First-principles data

Be₂PbZnTe₄ (P3m1)
functional: HISS+SOC
remark: without LO-TO splitting
highest-frequency Γ mode without LO–TO splitting: 434 cm-1

Ge₅C (I4̄m2)
functional: PBEsol
remark: without LO-TO splitting
highest-frequency Γ mode without LO–TO splitting: 509 cm-1